Calculated properties

At the r2SCAN with HSE06 band edges level, the S(O) defect in samarium iodate in P2₁/c (defect on 4e at 0.36, 0.66, 0.05, at the chemical potentials of the phases the host would decompose to) (remark: further charges may be stable) shows a formation energy with Fermi level at valence band top (charge +4) of 1.60 eV, a formation energy with Fermi level at valence band top (charge +3) of 2.48 eV, a formation energy with Fermi level at valence band top (charge +2) of 4.00 eV, a formation energy with Fermi level at valence band top (charge +1) of 5.78 eV and a formation energy with Fermi level at valence band top (charge 0) of 8.09 eV.
At the r2SCAN and r2SCAN+rVV10 level, AgBi₂SbS₆ in R3 shows a largest Pockels coefficient of 9.21 pm/V, a largest n3r of 342 pm/V and a largest n3r over the permittivity along the field of 11.6 pm/V.
According to r²SCAN, the palladium tin antimonide Pd₆SnSb in P4/mmm has an energy of formation of -0.4 eV per atom.
According to r²SCAN, delafossite PdRhO₂ has a width of hyperbolic range of 0.56 eV and a mean interband ε2 from 800 to 2500 nm of 7.0.
At the HSE level, C on O's site in KPO3 in P21/c (site 4e at 0.16 0.04 0.14) shows a transition level above valence band (+2/0) of 2.31 eV, a transition level below conduction band (+2/0) of 4.73 eV, a transition level above valence band (0/-1) of 3.17 eV, a transition level below conduction band (0/-1) of 3.87 eV, a transition level above valence band (-1/-2) of 5.63 eV and a transition level below conduction band (-1/-2) of 1.41 eV.
According to r²SCAN, hole self-trapping in devitrite (Na₂Ca₃Si₆O₁₆) has a trapping energy of 1.19 eV, a level above valence band of 2.75 eV and a distortion energy of 1.56 eV.
At the AMSET (on r2SCAN's bands) level, Ba2Sr2BiSbTe in P212121 (light: sun, lifetime: 1, gap: HSE06, bands: semilocal) shows a mobility of holes in the cell of 40.3 cm²/(V s).
At the r²SCAN level, a (101̄1) slab of La-Zn compound La₂Zn₁₇ in R3̄m (terminated by LaZn₂ over 2 Zn and, on the other side, terminated by Zn over LaZn₂) shows a mean surface energy of 1.18 J/m² and a mean tensile surface stress averaged over directions of 0.6 N/m.
According to r²SCAN, the zirconium niobium gold germanide ZrNbAu₂Ge₄ in P4mm has a field gradient Vzz (Zr) of 2.19 ×10²¹ V/m², a field gradient's asymmetry (Zr) of 0.00, a quadrupole coupling size (Zr) of 9.31 MHz, a highest NQR line (Zr) of 2.79 MHz, a field gradient Vzz (Nb) of -2.78 ×10²¹ V/m² and a field gradient's asymmetry (Nb) of 0.00.
At the r²SCAN level, SrIrTeO₆ in P3̄1c shows a mean electron mass of 13.00 electron masses.
According to r²SCAN, the Sc-Pd-Bi compound Sc₄Pd₁₅Bi in P4/mmm has a plasma frequency of 3.24 eV, a rms Fermi velocity of 3.60 ×10⁵ m/s, a resistivity times mean free path of 20.5 ×10⁻¹⁶ Ω m², a lowest plasma frequency of 2.62 eV, a highest plasma frequency of 3.50 eV and a resistivity times mean free path along best axis of 18.1 ×10⁻¹⁶ Ω m².
According to r²SCAN, YAu6Al in C2/m has a volume of 18 Å³ per atom.
According to r²SCAN, the Ca-Cu-Ga compound CaCu₂Ga₂ in I4/mmm has a width of the hyperbolic range of photon energy of 0.00 eV, a chroma C* of 9, a lightness L* of 86, a redness a* of -4, a yellowness b* of 8 and a least plasma energy over polarisations of 6.46 eV.
According to r²SCAN, TaMoO5 in P4/nmm has a density of 6.083 g/cm³, a mean distance to the nearest neighbour of 1.822 Å, a lattice constant a of 7.028 Å, a lattice constant c of 3.945 Å and a mean distance from the Ta site to its first shell of neighbours of 1.869 Å.
According to r2SCAN + SOC, the platinum tin selenide PtSnSe₄ in C2/m (remark: The undoped crystal's own electrons and holes change the coefficient by 10 μV/K or more up to 10¹⁹ per cm³ at 900 K, and the second set's often at heavier doping and lower temperature too. Those values hang on the gap, and on giving electrons and holes the same relaxation time. r2SCAN usually makes a gap too narrow. HSE06 gives these bands a gap of 0.99 eV) has a undoped carriers of each sign (600 K) of 7.6e+16 per cm³ and a undoped carriers of each sign (900 K) of 1.8e+18 per cm³.
At the GGA-PBEsol level, ordered Cd₀.₅Zn₀.₅Te in P4̄m2 (under uniaxial strain of +1% in the [110] direction) shows a mean electron mass of 0.07 electron masses.